First-principles data

Fe<sub>2</sub>CoH (Immm) by r²SCAN => unit-cell volume (8 atoms) 73.68 Å³
ordered Si<sub>1.5</sub>Ge<sub>1.5</sub>N<sub>4</sub> (R3) by PBE+D3(BJ) => unit-cell volume (hexagonal axes) 446.2 Å³, number of atoms in the cell 42, volume per atom 10.62 Å³
dolomite-type Mg<sub>0.5</sub>Cd<sub>0.5</sub>CO<sub>3</sub> by PET-MAD-S 1.6 (machine-learned potential) => unit-cell volume (hexagonal axes, 30 atoms) 308.7 Å³
AlLa<sub>2</sub>Y (P4mm) by rMS-RPBEl => unit-cell volume 124.2 Å³, number of atoms in the cell 4
ZnSn(SO<sub>4</sub>)<sub>3</sub> (R3c) by r²SCAN => unit-cell volume (hexagonal axes) 1398 Å³, number of formula units Z 6
In3Ga2As2Sb3 (R3m) by r²SCAN => unit-cell volume (hexagonal axes) 899.3 Å³, number of formula units Z 3
GaVO<sub>4</sub> (P2/c) by r2SCAN+U => unit-cell volume (Z = 2) 115.4 Å³
ordered Na<sub>1.5</sub>Li<sub>0.5</sub>EuSi<sub>4</sub> (Ima2) by PBE+U => unit-cell volume 1315 Å³, number of atoms in the cell 56
NaTi<sub>3</sub>Sb<sub>5</sub> (P6/mmm) by r2SCAN+rVV10 => unit-cell volume (9 atoms) 240.0 Å³
SnPbSe2 (P4/mmm) by GGA-PBEsol => unit-cell volume (4 atoms) 109.8 Å³
HfScB<sub>4</sub> (P6/mmm) by AM05 => unit-cell volume 58.56 Å³, number of formula units Z 1
CuZnAuSiTe<sub>4</sub> (I-4) by HSE06+D3 => unit-cell volume (16 atoms) 426.9 Å³
Ge<sub>3</sub>Si<sub>2</sub> (R-3m) by r²SCAN => unit-cell volume (hexagonal axes) 648.3 Å³, number of formula units Z 6
Sn3Ge2 (Cm) by r²SCAN => unit-cell volume 481.1 Å³, number of atoms in the cell 20
C<sub>18</sub>H<sub>10</sub>Cl<sub>2</sub>O<sub>2</sub>S<sub>2</sub> (P-1) by r2SCAN+D4 => unit-cell volume 376.9 Å³, number of atoms in the cell 34, volume per atom 11.09 Å³
PbGeSe2 (Cm) by DFT-LDA => unit-cell volume 202.5 Å³, number of formula units Z 2